First-principles data

K6SnI8 (Fm-3m) was studied in HSE06, where its calculated bandgap energy equals 3.7 eV. trigonal Zn3Hg2MgSe6 (P3m1, trigonal) was studied in HSE06, where its calculated bandgap energy equals 1.1 eV. Within HSE06, monoclinic GdBa2Cl7 (P21/c, monoclinic) is found to have a calculated bandgap energy of 6.0 eV. Within GW (G0W0@r2SCAN), monoclinic PbBiO5As (C2/m, monoclinic) is found to have a calculated bandgap energy of 4.3 eV. monoclinic In2NiFe4 (C2/m, monoclinic) was studied in r2SCAN, where its calculated bandgap energy equals 0.0 eV. Within HSE06, Pb4BiSbBr2 (P-1) is found to have a calculated bandgap energy of 0.0 eV. LiAg5Cl6 (C2/m) was studied in HSE06, where its calculated bandgap energy equals 2.7 eV. Within HSE06, Cs2V5O13 (I4mm) is found to have a calculated bandgap energy of 2.5 eV.